Computed values

RPA@r²SCAN gives FeB<sub>2</sub> (R-3m, rhombohedral) an enthalpy of formation of -0.04 eV per atom.